Calculated properties

We ran r²SCAN0 on Cs2K2GaI5 (C2) (remark: doubtful: it includes the strain energy of another functional's geometry) and found that its mixing energy relative to K4GaI5 and Cs4GaI5 in the I4 structure is 14.42 meV/atom.